At the DFT (PBEsol) level, SnTe2 (tin ditelluride) (space group P-3m1) shows an average volume per atom of 30.1 A^3/atom. At the HSE12s level, TaIr2Ni (space group P4/mmm) shows a lowest ω_opt(Γ) (< 0 if imaginary) of 123.5 1/cm. According to mBEEF, WRuIrCu (space group Pmmm) has an average volume per atom of 13.5 A^3/atom. According to r2SCAN+rVV10 with HSE06 band edges, the Te(Zn) defect in cubic zinc telluride has an emission FWHM at room temperature for hole capture in charge state -1 of 0.38 eV. According to r2SCAN+U shifted to the HSE06 gap, NiP4O12 (space group C2/c) has a static index of refraction (electronic only) of 1.87, a high-frequency dielectric constant ε∞ of 3.48, a RI at 589 nm of 2.13, a birefringence in the long-wavelength limit of 0.211, a double refraction for 589 nm light of 0.475 and a direct absorption edge (α = 1 μm⁻¹) of 2.43 eV. According to DFT (PBEsol), CsAg7Bi8F32 (space group I4/mmm) has an average volume per atom of 15.5 A^3/atom. According to r2SCAN meta-GGA, VCoGa2 (space group P4/mmm) (remark: The state that began with all its spins parallel has moments of quite other sizes and reversed spins on V, and lies 8.3 meV per spin above this order in r2SCAN, which is far less than spins in those directions do in the model. So its spins don't follow the model, and none of these values can be relied on) has a mean V spin moment together with the spin it induces in its surroundings of 0.48 Bohr magnetons and a mean Co spin moment together with the spin it induces in its surroundings of 0.67 Bohr magnetons. At the HSE06 hybrid DFT level, YIn(BO3)2 (space group R-3) shows a high-frequency dielectric constant ε∞ of 3.18, an index of refraction of 1.78, a birefringence of 0.088, a reflectance in the transparent region below the gap of 0.079 and an electronic polarisability of 11.2 Å³ per formula unit.